| compound | space group | theory | cell volume [Å³] | number of atoms in the cell | volume per atom [Å³] |
|---|---|---|---|---|---|
| NiIrB | Fdd2 | r²SCAN | 534.2 | 48 | 11.13 |